{"formula": "Li5PS4Cl2", "sg": "Amm2", "xc": "r²SCAN", "m*_DOS (electrons) [m0]": 1.6, "effective DOS Nc (T = 300 K) [cm⁻³]": 5e+19, "spacing of the two lowest CBs [eV]": 1.08, "mh* [m0]": 1.5, "valence band DOS mass [m0]": 2.6, "300 K effective density of valence-band states NV [cm⁻³]": 1.1e+20}
{"formula": "CeGdO2Br2", "sg": "P4mm", "xc": "r2SCAN+rVV10", "m*_DOS (electrons) [m0]": 1.9, "effective DOS Nc (T = 300 K) [cm⁻³]": 6.4e+19, "energy separation to the next conduction band of the same spin [eV]": 0.33, "ΔE from CBM to opposite-spin CBM [eV]": 0.57, "mh* [m0]": 40, "valence band DOS mass [m0]": 16}
{"formula": "ErBiGeO5", "sg": "Pbca", "xc": "r²SCAN", "m*_DOS (electrons) [m0]": 0.54, "effective DOS Nc (T = 300 K) [cm⁻³]": 9.9e+18, "spacing of the two lowest CBs [eV]": 0.32, "mh* [m0]": 4.6, "valence band DOS mass [m0]": 6.1, "300 K effective density of valence-band states NV [cm⁻³]": 3.8e+20}
{"formula": "Rb4HBr2Cl", "sg": "P2/m", "xc": "r2SCAN+rVV10", "m*_DOS (electrons) [m0]": 2.5, "effective DOS Nc (T = 300 K) [cm⁻³]": 1e+20, "spacing of the two lowest CBs [eV]": 0.45, "mh* [m0]": 9.5, "valence band DOS mass [m0]": 11, "300 K effective density of valence-band states NV [cm⁻³]": 8.6e+20}
{"formula": "C16H20N2O", "sg": "C2", "xc": "r2SCAN+rVV10", "m*_DOS (electrons) [m0]": 4.5, "effective DOS Nc (T = 300 K) [cm⁻³]": 2.4e+20, "spacing of the two lowest CBs [eV]": 0.03, "mh* [m0]": 40, "valence band DOS mass [m0]": 14, "300 K effective density of valence-band states NV [cm⁻³]": 1.3e+21}
{"formula": "V9S8", "sg": "P1", "xc": "r²SCAN", "m*_DOS (electrons) [m0]": 7.9, "effective DOS Nc (T = 300 K) [cm⁻³]": 5.5e+20, "energy separation to the next conduction band of the same spin [eV]": 0.01, "mh* [m0]": 2.7, "valence band DOS mass [m0]": 3.8, "300 K effective density of valence-band states NV [cm⁻³]": 1.8e+20}
{"formula": "Li5NpN4", "sg": "Immm", "xc": "r²SCAN", "m*_DOS (electrons) [m0]": 5.9, "effective DOS Nc (T = 300 K) [cm⁻³]": 3.6e+20, "spacing of the two lowest CBs [eV]": 0.20, "mh* [m0]": 0.97, "valence band DOS mass [m0]": 1.1, "300 K effective density of valence-band states NV [cm⁻³]": 2.9e+19}
{"formula": "Rb4CePu3S8", "sg": "R-3m", "xc": "r2SCAN+rVV10", "m*_DOS (electrons) [m0]": 15, "effective DOS Nc (T = 300 K) [cm⁻³]": 1.5e+21, "energy separation to the next conduction band of the same spin [eV]": 0.00, "ΔE from CBM to opposite-spin CBM [eV]": 0.77, "valence band DOS mass [m0]": 13, "300 K effective density of valence-band states NV [cm⁻³]": 1.2e+21}